First-principles data

1. Ru(0001) on NaTaO3(120) (orthorhombic perovskite structure): r2SCAN+rVV10 with HSE06 band edges φ_Bn 0.622 eV
2. perovskite YScO3(001) contacted by fcc Pt(110), lattice match 2: r2SCAN+rVV10 with HSE06 band edges (remark: this method failed a lab check: a barrier's change between two metals on one substrate) φ_Bn 4.57 eV, φ_Bp 1.74 eV